Calculated properties

r2SCAN predicts that Re4Pt3 (P-3m1) has a volume of the unit cell of 103.8 Å³, a number of atoms in the cell of 7 and a volume per atom of 14.83 Å³.
PET-OMat-S (machine-learned potential) predicts that IrCoSi2 (P21) has a conventional cell volume (Z = 2) of 98.52 Å³.
r²SCAN+U predicts that CuMnVO4 (Cmcm) has a cell volume of 325.6 Å³, a number of formula units Z of 4 and a volume per atom of 11.63 Å³.
PBEsol predicts that FeRh4Si2 (R-3m) has a unit cell volume (hexagonal axes, 21 atoms) of 282.6 Å³.
r²SCAN+rVV10 predicts that SnSe2 (R-3m) has a conventional cell volume (hexagonal axes, Z = 3) of 241.0 Å³.
PBEsol gives ordered Al0.5Ga0.5PO4 (Cm) (remark: doubtful: two programs disagree under PBEsol) a volume of the unit cell (24 atoms) of 272.1 Å³.
r²SCAN+rVV10 gives SnPO3F (P-3) a conventional cell volume (Z = 2) of 209.2 Å³ and a volume per atom of 17.43 Å³.
r²SCAN+U predicts that Fe2WO5 (Cc) has a cell volume of 368.0 Å³ and a number of atoms in the cell of 32.
r2SCAN gives ThMnNi4 (P-6m2) a cell volume of 86.28 Å³ and a number of atoms in the cell of 6.
r2SCAN gives ordered InP0.5Sb0.5 (I-42d) a conventional cell volume of 481.4 Å³, a number of atoms in the cell of 16 and a volume per atom of 30.09 Å³.
r²SCAN+D3 predicts that SrHI3O9 (P21/c) has a unit cell volume (56 atoms) of 819.3 Å³.
rVV10 gives GeTe (F-43m) a unit cell volume (Z = 4) of 310.4 Å³.
MACE-MPA-0 (machine-learned potential) gives MgAgP (Pnma) a volume of the conventional unit cell (Z = 4) of 212.8 Å³ and a volume per atom of 17.74 Å³.
r²SCAN+rVV10 predicts that Pb2(CO3)I2 (P21/c) has a volume of the unit cell of 704.0 Å³, a number of atoms in the cell of 32 and a volume per atom of 22.00 Å³.
MACE-MPA-0 (machine-learned potential) predicts that Na12Au2CuAgO8 (Amm2) has a unit cell volume of 876.8 Å³ and a number of atoms in the cell of 48.
r2SCAN predicts that Ta2Ru (P4/mmm) has a unit cell volume of 98.76 Å³ and a number of formula units Z of 2.